First-principles data

Compound & Method & Remark & High-frequency dielectric constant ε∞ & Static permittivity εs \\
\hline
glassy 73.9In₂O₃-26.1SnO₂ (mol%) & r2SCAN+rVV10 & a learned potential made the glass & 4.52 & 17.2 \\
glassy 70.1ZnO-20.1In₂O₃-9.7Al₂O₃ (mol%) & r2SCAN+rVV10 & a learned potential made the glass & 4.07 & 13.2 \\
amorphous B37N31C27H5 at 2.925 g/cm³ & r2SCAN+rVV10 & a learned potential made the glass; the glass is under strong stress & 6.31 & 9.76 \\
glassy Hf₀.₈₅Si₀.₁₅O₀.₈N₀.₈ & r2SCAN+rVV10 & a learned potential made the glass & 5.66 & 24.6 \\